| crystal | space group | theory | result |
|---|---|---|---|
| MgPtGa6 | C2/m | r2SCAN | 5d-projected electron count per Pt site in the occupied bands 9.0; centroid of the occupied Pt 5d PDOS (E_F = 0) -4.09 eV; 4s-projected electron count per Ga site in the occupied bands 1.2; centroid of the occupied Ga 4s PDOS (E_F = 0) -6.19 eV; 4p-projected electron count per Ga site in the occupied bands 2.1; centroid of the occupied Ga 4p PDOS (E_F = 0) -3.80 eV |
| Na2U(PO4)2 | P-3, no. 147 | r²SCAN+U | incompressibility 51 GPa |